DFT results

Calculations on monoclinic MgPuN2 (#12) with r2SCAN shifted to the HSE06 gap yield a refractive index at long wavelengths of 2.89, an electronic permittivity of 8.37, a refractive index at 589 nm of 3.34, a birefringence at long wavelengths of 0.322, a birefringence at 589 nm of 0.864 and an onset of direct absorption at 1 per μm of 1.96 eV.